Simulation summary

cubic NiN [#216] by PBEsol+DMFT → electronic heat capacity coefficient γ 5.208 mJ/(mol K²)
tetragonal SrFeRhP$_{2}$ [#119] by PBEsol+DMFT → electronic heat capacity coefficient γ 6.265 mJ/(mol K²)
TaMoPt2 [Cmmm] by PBEsol+DMFT → electronic heat capacity coefficient γ 7.976 mJ/(mol K²)
tetragonal Sc$_{2}$Ti$_{2}$BiSb [#107] by PBEsol+DMFT → electronic heat capacity coefficient γ 19.566 mJ/(mol K²)
cubic Ni$_{3}$Si [#225], with the lattice vectors of Fe$_{3}$Si by PBEsol+DMFT → electronic heat capacity coefficient γ 8.752 mJ/(mol K²)
tetragonal MoZn$_{2}$Ga [#123] by PBEsol+DMFT → electronic heat capacity coefficient γ 9.468 mJ/(mol K²)
hexagonal Sc$_{3}$CoIn [#194], under uniaxial strain of -2.4% in the [1$\bar{1}$00] direction by PBEsol+DMFT → electronic heat capacity coefficient γ 12.660 mJ/(mol K²)
hexagonal AgCo$_{7}$ [#187] by PBEsol+DMFT → electronic heat capacity coefficient γ 202.32 mJ/(mol K²)
MgSc2Rh [P4/mmm] by PBEsol+DMFT → electronic heat capacity coefficient γ 7.292 mJ/(mol K²)
cubic TaFeCoSi [#216] by PBEsol+DMFT → electronic heat capacity coefficient γ 27.796 mJ/(mol K²)
orthorhombic NiAg$_{5}$ [#65], -0.75% isotropic strain within the (001) plane by PBEsol+DMFT → electronic heat capacity coefficient γ 10.266 mJ/(mol K²)
NbRh2Al3 [P4/mmm], -2% biaxial strain in the (001) plane by PBEsol+DMFT → electronic heat capacity coefficient γ 6.210 mJ/(mol K²)